Computed values

CuGaGe [F-43m] | PBEsol | cell volume (Z = 4): 194.4 Å³
As1 In2 P1 [P-4m2] | LDA | cell volume (4 atoms): 103.8 Å³
Ir3SnPb2 [R32] | r2SCAN | cell volume (hexagonal axes, 36 atoms): 737.6 Å³
Y3Mg4Ru2 [I4/mmm] | PBEsol | cell volume (18 atoms): 398.9 Å³